Calculated properties

| crystal | space group | method | result |
|---|---|---|---|
| InAlAu2O4 | No. 166 | N12 | volume of the conventional unit cell (hexagonal axes) 304.6 Å³; number of atoms in the cell 24 |
| Zn6Cd2S5Se3 | No. 156 | PET-OMat-S (machine-learned potential) | volume of the conventional unit cell 365.9 Å³; number of atoms in the cell 16 |
| Sn2BF4Cl3 | No. 157 | vdW-DF2 | volume of the conventional unit cell 207.1 Å³; number of formula units Z 1; volume per atom 20.71 Å³ |
| cubic BAs | - | r²SCAN | volume of the conventional unit cell 109.5 Å³; number of formula units Z 4 |
| AlScN2 | No. 12 | GGA-PBEsol | volume of the conventional unit cell 183.1 Å³; number of formula units Z 4; volume per atom 11.45 Å³ |
| Al3PAsSb | No. 20 | PBE0+SOC | volume of the conventional unit cell (Z = 4) 574.3 Å³ |
| MoWSrBaO8 | No. 82 | r²SCAN | volume of the conventional unit cell 377.7 Å³; number of formula units Z 2 |
| La3Mn2N5 | Immm | r²SCAN | volume of the conventional unit cell 292.0 Å³; number of formula units Z 2 |
| NbIr2RuO8 | No. 35 | PET-OMat-S (machine-learned potential) | volume of the conventional unit cell (Z = 2) 270.8 Å³; volume per atom 11.28 Å³ |
| monoclinic HfO2 | No. 14 | OFR2 | volume of the conventional unit cell (12 atoms) 135.4 Å³ |
| LuSrCsCl6 | No. 146 | GGA-PBE | volume of the conventional unit cell (hexagonal axes, 27 atoms) 982.0 Å³ |
| ZrHf3C3N | No. 38 | BEEF-vdW | volume of the conventional unit cell (16 atoms) 199.7 Å³ |
| CsO4I | No. 216 | HSE06 | volume of the conventional unit cell 637.2 Å³; number of atoms in the cell 24 |
| ScLiSe2 | No. 166 | r²SCAN | volume of the conventional unit cell (hexagonal axes) 247.0 Å³; number of atoms in the cell 12 |
| Sc2S3 | No. 167 | r2SCAN+rVV10 | volume of the conventional unit cell (hexagonal axes, Z = 6) 629.6 Å³ |
| tetragonal BaO2 | - | r2SCANh | volume of the conventional unit cell (Z = 2) 98.94 Å³ |
| Ni2B | No. 140 | PET-OMAD-S (machine-learned potential) | volume of the conventional unit cell (12 atoms) 101.9 Å³ |
| RuAl2 | Fddd | AM05 | volume of the conventional unit cell (Z = 8) 328.2 Å³; volume per atom 13.68 Å³ |
| PbLaO2Br | No. 107 | SevenNet-l3i5+D3(BJ) (machine-learned potential) | volume of the conventional unit cell 220.5 Å³; number of formula units Z 2 |
| La3B2N4 | No. 71 | r2SCAN+rVV10 | volume of the conventional unit cell 254.3 Å³; number of atoms in the cell 18 |
| AlW | Cmm2 | MACE-MPA-0 (machine-learned potential) | volume of the conventional unit cell 185.5 Å³; number of formula units Z 6; volume per atom 15.46 Å³ |
| CdSb-type ZnSb | - | r²SCAN | volume of the conventional unit cell 391.2 Å³; number of atoms in the cell 16; volume per atom 24.45 Å³ |
| RhRuMnSi | No. 216 | r²SCAN | volume of the conventional unit cell 207.2 Å³; number of atoms in the cell 16 |
| Hf5B4N | No. 166 | MACE-MPA-0 (machine-learned potential) | volume of the conventional unit cell (hexagonal axes) 413.1 Å³; number of atoms in the cell 30 |